Compound & Space group & Case & Theory & Remark & Result \\
\hline
intermetallic Ca2Ir3Sn & R-3m, #166 & - & r2SCAN & - & calcium electric field gradient (V_zz) -0.82 ×10²¹ V/m²; quadrupole asymmetry parameter for calcium 0.00; magnitude of C_Q(Ca) 0.812 MHz; highest-frequency Ca NQR line 0.174 MHz; tin electric field gradient (V_zz) -11.6 ×10²¹ V/m²; quadrupole asymmetry parameter for tin 0.00 \\
4H-SiC & P63mc & interstitial O, in the growth that favours it most & r2SCAN with HSE06 band edges & further charges may be stable & formation energy at the VBM for charge state 0 5.38 eV; formation energy at the VBM for charge state -1 8.83 eV; formation energy at the VBM for charge state -2 10.35 eV \\